Computed values

Li3(TeO3)(OH) [P21/m] was studied in r2SCAN+rVV10, where its rms displacement at 298 K (Li, a) equals 0.113 Å, its rms displacement at 298 K (Li, b) equals 0.112 Å, its rms displacement at 298 K (Li, c) equals 0.133 Å, its rms displacement at 298 K (H, a) equals 0.185 Å, its rms displacement at 298 K (H, b) equals 0.223 Å and its rms displacement at 298 K (H, c) equals 0.146 Å.